compound & space group & method & result \\
\hline
gamma-CuBr & F-43m & BLYP & cell volume V 202.5 Å³; number of atoms in the cell 8; volume per atom 25.31 Å³ \\
Mg4PbSiO8 & F-43m & MACE-MPA-0 (machine-learned potential) & cell volume V 624.1 Å³; number of formula units Z 4 \\
TlCuF2 & P2_1/m & r²SCAN+rVV10 & cell volume V (8 atoms) 141.4 Å³; volume per atom 17.68 Å³ \\
α-BeH2 & Ibam & DFT (PBEsol) & cell volume V 263.9 Å³; number of formula units Z 12 \\
Hf2ZrTiO8 & P-42m & DFT (PBE) & cell volume V 131.3 Å³; number of formula units Z 1; volume per atom 10.94 Å³ \\
Nb4MoSi3C8 & P3m1 & PET-OMAD-S (machine-learned potential) & cell volume V (Z = 1) 199.3 Å³; volume per atom 12.46 Å³ \\
Sr3Al5P & Pmmn & r2SCAN meta-GGA & cell volume V (18 atoms) 448.6 Å³ \\
LiBH3 & C2/m & r2SCAN meta-GGA & cell volume V 145.0 Å³; number of formula units Z 4 \\
xenotime yttrium phosphate & - & r2SCAN meta-GGA & cell volume V 287.3 Å³; number of atoms in the cell 24 \\
Ag4Hg2Si2Te5Se3 & P1 & MACE-MPA-0 (machine-learned potential) & cell volume V 487.6 Å³; number of atoms in the cell 16; volume per atom 30.47 Å³ \\
FeMoSi2 & P21 & DFT (PBEsol) & cell volume V 100.7 Å³; number of formula units Z 2 \\
Ti2AgAl3 & P3m1 & DFT (PBEsol) & cell volume V 98.57 Å³; number of formula units Z 1; volume per atom 16.43 Å³ \\
PdAu & R-3m & DFT (PBE) & cell volume V (hexagonal axes) 99.81 Å³; number of atoms in the cell 6; volume per atom 16.64 Å³ \\
Mg2Ge3O8 & C2/m & rigid-ion Morse (force field) & cell volume V (26 atoms) 274.4 Å³ \\
MgCd2HgTe4 & Pm & DFT-LDA & cell volume V 264.6 Å³; number of formula units Z 1 \\
Au4In2Sn3BiSb2 & I-42m & r2SCAN meta-GGA & cell volume V (24 atoms) 618.0 Å³; volume per atom 25.75 Å³ \\
PbGd2F8 & C2/m & r2SCAN meta-GGA & cell volume V 306.5 Å³; number of formula units Z 2; volume per atom 13.93 Å³ \\
BaAu2P4 & Fddd & r²SCAN+rVV10 & cell volume V (Z = 8) 1268 Å³ \\
Cs2PbMgBr6 & Fm-3m & r²SCAN+rVV10 & cell volume V (40 atoms) 1408 Å³ \\
K2Mg2PSb & P4mm & r2SCAN meta-GGA & cell volume V 170.2 Å³; number of formula units Z 1; volume per atom 28.37 Å³ \\
AcCu2Zn9 & I41/amd & r2SCAN meta-GGA & cell volume V (48 atoms) 755.0 Å³ \\
Al3GaN4 & Pm-3m & SCAN & cell volume V 67.89 Å³; number of atoms in the cell 8 \\
Ti3Sn2W2O16 & Aea2 & r²SCAN+rVV10 & cell volume V 1035 Å³; number of formula units Z 4 \\
Sr2GeTe4 & P2_1/m & DFT (PBEsol) & cell volume V 471.5 Å³; number of formula units Z 2; volume per atom 33.68 Å³ \\